DFT results

compound  symmetry  method  magnetic moment [μ_B/atom]
ZrMnCoNi  F-43m  DFT-r2SCAN  1.5
Ca2BeAs2  Ibam  r2SCAN+rVV10  0.0
NaMn4O5  Cm  r2SCAN+U  0.0
KTh2N3  Immm  DFT-PBEsol  0.0
BiMnF8  C2/m  r2SCAN+U  0.0
Pb2CdWO6  Pmn21  r2SCAN+rVV10  0.0
RbB2O3F  P-3  DFT-r2SCAN  0.0
KMnWF6  P4mm  r2SCAN+U  0.0